Simulation summary

DFT (r2SCAN) run on Ga4In3Mg2 in C2/c, no. 15 finished: mean Bader basin volume (Mg) = 7.8 Å³, mean Bader basin volume (In) = 27.4 Å³, mean Bader basin volume (Ga) = 23.7 Å³
r2SCAN+U run on Cs2AgFe3F12 in P-1 finished: energy above hull = 0.0 meV/atom, density = 4.30 g/cm³
DFT (r2SCAN) run on IrY3O6 in R-3, no. 148, T = 300 K finished: lattice thermal conductivity = 8.5 W/(m K), isotopically pure lattice thermal conductivity = 8.5 W/(m K), lattice thermal conductivity in 100 nm grains = 5.0 W/(m K), lattice thermal diffusivity = 3.5 mm²/s, isochoric heat capacity = 2.44 MJ/(m³ K), heat capacity weighted anharmonic linewidth percent of frequency = 1.4
DFT-PBEsol run on Mg2CuGaSe4 in I-4, at 4 GPa finished: volume = 22.5 Å³/atom
DFT (r2SCAN) run on InZnLaS3 in Pnma, no. 62 finished: rms displacement at 298 K (La, a) = 0.103 Å, rms displacement at 298 K (La, b) = 0.085 Å, rms displacement at 298 K (La, c) = 0.102 Å, rms displacement at 298 K (Zn, a) = 0.101 Å, rms displacement at 298 K (Zn, b) = 0.126 Å, rms displacement at 298 K (Zn, c) = 0.127 Å
DFT (r2SCAN) run on Zn4Mg5 in P63/mcm, no. 193 finished: states at the Fermi level = 0.33 per eV per atom
DFT (r2SCAN) run on SnPt6La2B in R-3m, no. 166 finished: plasma frequency = 3.21 eV, rms Fermi velocity = 3.85 ×10⁵ m/s, resistivity times mean free path = 21.0 ×10⁻¹⁶ Ω m², lowest plasma frequency = 3.01 eV, highest plasma frequency = 3.58 eV, resistivity times mean free path along best axis = 15.5 ×10⁻¹⁶ Ω m²
DFT (r2SCAN) run on Nb2CuSrO6F in I-4m2, no. 119 finished: bulk modulus = 101 GPa
MACE-MPA-0 (machine-learned potential) run on NiPd3Co2 in C2/m, no. 12 finished: volume = 13.4 Å³/atom
r2SCAN shifted to the HSE06 gap run on Y2CSe in R-3m, no. 166 finished: refractive index at long wavelengths = 3.46, electronic permittivity = 12.0, refractive index at 589 nm = 3.36, birefringence at long wavelengths = 0.273, birefringence at 589 nm = 0.317, onset of direct absorption at 1 per μm = 0.85 eV
DFT (r2SCAN) run on PbZrO3 in Cm finished: nearest neighbours (Zr–O) = 2.02 Å, nearest neighbours (Pb–O) = 2.33 Å
DFT (r2SCAN) run on HfTiPt2 in Amm2 finished: states at the Fermi level per eV per atom of its element (Hf 5d) = 0.34, states at the Fermi level per eV per atom of its element (Ti 3d) = 0.66, states at the Fermi level per eV per atom of its element (Pt 5d) = 0.11
r2SCAN+U shifted to the HSE06 gap run on monoclinic Li2V2P3O12 finished: theoretical onset above band gap = 0.03 eV, onset of direct absorption at 10 per μm = 1.70 eV, direct absorption at 589 nm = 12 per μm, efficiency of an ideal solar cell 0.5 μm thick by direct absorption = 22.6 %
DFT (r2SCAN) run on La2MnVS6 in P21/c finished: shear modulus = 30.6 GPa, Young's modulus = 81.4 GPa, Poisson ratio = 0.33, density = 4.55 g/cm³, hydrostatic bulk modulus = 78.0 GPa, universal anisotropy index = 1.0
r2SCAN + spin-orbit coupling run on Zn2Sn2Sb3As in C2 (remark: The undoped crystal's own electrons and holes change the coefficient by 10 μV/K or more up to 10¹⁸ per cm³ at 300 K, up to 10¹⁹ at 600 K and up to 10²⁰ at 900 K, and the second set's often at heavier doping and lower temperature too. Those values, of which some even have their sign reversed, hang on the gap, and on giving electrons and holes the same relaxation time. r2SCAN usually makes a gap too narrow. HSE06 gives these bands a gap of 0.35 eV) finished: undoped Seebeck coefficient (third, 300 K) = -154 μV/K, undoped Seebeck coefficient (third, 600 K) = -122 μV/K, undoped Seebeck coefficient (third, 900 K) = -89 μV/K
DFT (r2SCAN) run on Rh2Mg2As in P4/mbm, no. 127 finished: electrons per atom (filled shells, Rh 4d) = 8.6, band centre from the Fermi level (filled shells, Rh 4d) = -2.94 eV, electrons per atom (filled shells, As 4s) = 1.6, band centre from the Fermi level (filled shells, As 4s) = -12.63 eV, electrons per atom (filled shells, As 4p) = 3.8, band centre from the Fermi level (filled shells, As 4p) = -4.92 eV